{"compound": "BaAg2VS4", "space_group": "I222", "method": "HSE06 hybrid DFT", "conventional cell volume [Å³]": 384.1, "number of atoms in the cell": 16, "volume per atom [Å³]": 24.00}
{"compound": "Ti₃Al₃CN₅", "space_group": "P3m1, trigonal", "method": "DFT (PBEsol)", "cell volume V [Å³]": 107.9, "number of atoms in the cell": 12}
{"compound": "Cu₂Al₄Te₇", "space_group": "C2, monoclinic", "method": "r2SCAN+rVV10", "unit cell volume (26 atoms) [Å³]": 747.2}
{"compound": "U₂RuC₂", "space_group": "I4/mmm, tetragonal", "method": "DFT (PBEsol)", "conventional cell volume [Å³]": 142.1, "number of formula units Z": 2}
{"compound": "Y₃Sn₂SbTe₈", "space_group": "C2/m, monoclinic", "method": "r2SCAN+rVV10", "volume of the unit cell (28 atoms) [Å³]": 967.1}
{"compound": "La₄Os₁₂Ir₃As₄₉", "space_group": "R3̄, rhombohedral", "method": "r2SCAN meta-GGA", "volume of the conventional unit cell (hexagonal axes) [Å³]": 3821, "number of atoms in the cell": 204, "volume per atom [Å³]": 18.73}
{"compound": "Pt2Mo-type VNi2", "space_group": "Immm", "method": "r2SCAN meta-GGA", "volume of the unit cell (Z = 2) [Å³]": 66.61}
{"compound": "Ba₂SrLu₄O₉", "space_group": "R3, rhombohedral", "method": "DFT (PBEsol)", "volume of the unit cell (hexagonal axes) [Å³]": 750.1, "number of formula units Z": 3}
{"compound": "Ni₃Ag₆Sn₂Bi", "space_group": "P3m1, trigonal", "method": "HSE06 hybrid DFT", "volume of the conventional unit cell (Z = 1) [Å³]": 209.6}
{"compound": "HfTiV₂O₈", "space_group": "P1, triclinic", "method": "WC", "remark": "doubtful", "unit-cell volume [Å³]": 124.2, "number of formula units Z": 1}
{"compound": "Si₂CGe", "space_group": "P3m1, trigonal", "method": "PET-OMat-S (machine-learned potential)", "volume of the unit cell [Å³]": 61.18, "number of formula units Z": 1, "volume per atom [Å³]": 15.29}
{"compound": "ZrPt₃S₈", "space_group": "P3̄m1, trigonal", "method": "rVV10", "unit cell volume [Å³]": 244.9, "number of atoms in the cell": 12}
{"compound": "Ti2Co2Cu", "space_group": "P4/mbm", "method": "DFT (PBEsol)", "cell volume V [Å³]": 127.4, "number of formula units Z": 2}
{"compound": "SnSi2CGe2", "space_group": "Cm", "method": "r2SCAN meta-GGA", "unit cell volume (24 atoms) [Å³]": 460.9}
{"compound": "SrCeI₄", "space_group": "C2/c, monoclinic", "method": "CHGNet 0.3.0 (machine-learned potential)", "unit cell volume (Z = 4) [Å³]": 971.7}
{"compound": "Sc2CoNiGa", "space_group": "Imm2", "method": "r2SCAN meta-GGA", "unit cell volume [Å³]": 156.3, "number of formula units Z": 2}